Simulation summary

Within HSE06 fit to orders, Monte Carlo, BaCrRuH6 (Cc) (transition: Néel) is found to have a T_N from exchange constants fitted to HSE06 energies of spin configurations of 67 K.

Mn6GePo4 (I4/mmm) (transition: Néel) was studied in HSE06 fit to orders, Monte Carlo, where its T_N from exchange constants fitted to HSE06 energies of spin configurations equals 359 K.